Computed values

r2SCAN run on La2Pd3Zn2 [C2/m, #12] finished: (ρλ)_max (worst transport axis) = 23.7 ×10⁻¹⁶ Ω m²
HSE06 run on wurtzite GaN [P63mc], As on N's site next to Mn on Ga's site finished: binding energy E_b (As_{N}^0 + Mn_{Ga}^+2 ⇌ (As_{N}–Mn_{Ga})^+2, positive if bound) = 1.14 eV, binding energy E_b (As_{N}^0 + Mn_{Ga}^+1 ⇌ (As_{N}–Mn_{Ga})^+1, positive if bound) = 1.13 eV, binding energy E_b (As_{N}^0 + Mn_{Ga}^0 ⇌ (As_{N}–Mn_{Ga})^0, positive if bound) = 0.89 eV, binding energy E_b (As_{N}^0 + Mn_{Ga}^-1 ⇌ (As_{N}–Mn_{Ga})^-1, positive if bound) = 0.01 eV
r2SCAN with HSE06's shift run on amorphous 39.2SiO2-18.2B2O3-16.9Al2O3-25.7GeO2 (mol%) (remark: a learned potential made the glass) finished: computed Tauc bandgap E_g = 5.288 eV, refractive index at 633 nm = 1.561
MS2 run on Sr2Ir [Fm-3m, #225] (remark: doubtful: it includes the strain energy of another functional's geometry) finished: formation enthalpy = 0.15 eV atom⁻¹
r2SCAN+rVV10 with HSE06 band edges run on wurtzite InSb [P63mc], Ni on In's site (remark: further charges may be stable) finished: number of unpaired electrons per defect of charge 0 = 3, number of unpaired electrons per defect of charge -1 = 2
r2SCAN+U+rVV10 run on Li2MoCl6 [R-3, #148] finished: site-projected magnetic moment of Mo = 1.46 μ_B
r2SCAN run on CaAu4In2 [I4/mmm] finished: formation enthalpy = -0.47 eV atom⁻¹
r2SCAN run on ordered Ga0.5Al0.5BO3 [R-3, #148], T/K = 300 finished: ω at 50% κ_ph accumulation (100 nm grains) = 160 cm^-1, ω at 90% κ_ph accumulation (100 nm grains) = 387 cm^-1
SevenNet-0+D3(BJ) (machine-learned potential) run on SiHF3 [Cmc21, #36] finished: frequency of the lowest Γ-point optical mode (negative values denote imaginary frequencies) = 26.33 cm^-1
r2SCAN run on LuPdAs [P-62m, #189] finished: g(E_F) = 0.11 per eV per atom
PBEsol run on Mn3Co [P4/mmm] (remark: doubtful) finished: compression modulus = 198 GPa
r2SCAN+U+rVV10 run on LiV5Cl12 [C2/m, #12] finished: minimum V–Cl interatomic distance = 2.43 Å, minimum Li–Cl interatomic distance = 2.52 Å
r2SCAN run on Nb5N6 [P63/mcm, #193] finished: Nb phonon band center = 221 cm^-1, N phonon band center = 533 cm^-1
r2SCAN run on CaZnCl4 [I41/a, #88] finished: m_e* (∥ ab) = 0.47 m_e, electron effective mass along [001] = 0.71 m_e
r2SCAN run on Mn11NiP23N [P1, #1] finished: formation enthalpy = -0.35 eV atom⁻¹
HSE06 run on K2CdZrSe4 [P2/m, #10] finished: computed VBM–CBM gap = 1.23 eV
EAM (force field) run on TaW5Mo4 [P4/mmm, #123], under biaxial strain of +3% in the (001) plane finished: strain-induced change in total energy = 42.95 meV atom⁻¹, average in-plane stress (σ_xx + σ_yy)/2 (tensile > 0) = 13.82 GPa
r2SCAN run on Mg6Co2In [Immm, #71] finished: computed VBM–CBM gap = 0.00 eV
r2SCAN run on Co2Ni8Pd [C2/m, #12] finished: distance between nearest nickel atoms = 2.42 Å, minimum Co–Ni interatomic distance = 2.43 Å, minimum Ni–Pd interatomic distance = 2.54 Å
r2SCAN+rVV10 run on Ca2HgBr6 [C2/m] finished: formation enthalpy = -1.70 eV atom⁻¹
r2SCAN run on CaLa8Ir4 [C2/m, #12] finished: calcium 3d density of states at the Fermi energy per eV per calcium atom = 0.53, lanthanum 5d density of states at the Fermi energy per eV per lanthanum atom = 0.79, lanthanum 4f density of states at the Fermi energy per eV per lanthanum atom = 0.071, iridium 5d density of states at the Fermi energy per eV per iridium atom = 0.11
PBEsol run on LaRhSn2 [Cmcm, #63] finished: atomic volume = 24.2 Å3/atom
r2SCAN run on Gd8V7O24 [P-1, #2] finished: compression modulus = 171 GPa
TASK run on HfZr2SiC4 [P3m1, #156] (remark: doubtful) finished: directionally averaged hole effective mass (harmonic mean) = 1.145 m_e
r2SCAN+rVV10 run on RbSrCl3 [Pm-3m] finished: mean Bader charge on rubidium atoms = 0.92 e, mean Bader charge on strontium atoms = 1.61 e, mean Bader charge on chlorine atoms = -0.84 e
r2SCAN run on MnPt5Ag2 [I4/mmm, #139] finished: small-sphere absorption in water over the 400–700 nm range = 14 μm²/μm³, small-sphere absorption in water over the 700–1350 nm range = 3.5 μm²/μm³
vdW-DF3-opt1 run on Na2TeI6 [P-31m, #162] finished: frequency of the lowest Γ-point optical mode (negative values denote imaginary frequencies) = 18.42 cm^-1
HSE06 run on La3CeO6 [R-3, #148] finished: computed minimum direct energy gap = 2.30 eV
r2SCAN run on D03 Fe3Al, under biaxial strain of +2.4% in the (111) plane finished: magnetization M = 1.89 μB per atom [experiment: unstrained Fe3Al (Fm-3m): saturation moment per atom = 1.3 μB]
r2SCAN run on CaPdZn4 [F-43m, #216] finished: g(E_F) = 0.054 per eV per atom
r2SCAN run on MgCu4Al [F-43m] (remark: metallic, and in good metals electrons carry most of the heat) finished: Pugh's ratio B/G = 3.06, speed of sound (longitudinal) = 5.30 km s⁻¹, transverse elastic wave velocity v_t = 2.53 km s⁻¹, average speed of sound = 2.84 km s⁻¹, Debye temperature (Θ_D) = 357 K, minimum lattice thermal conductivity = 1.0 W m-1 K-1
r2SCAN+rVV10 run on film of Hf(0001) [P63/mmc] on GaN(111)A [F-43m] finished: minimum atom–atom distance between film and substrate = 2.03 Å, interface dipole Δ = -1.07 eV